First-principles data

Sb$_2$O$_2$(CO$_3$) (Cm)
functional: r²SCAN and r²SCAN+rVV10
static dielectric constant κ: 12.8

V$_2$WO$_8$ (Cm)
functional: PBEsol
static dielectric constant κ: 58.8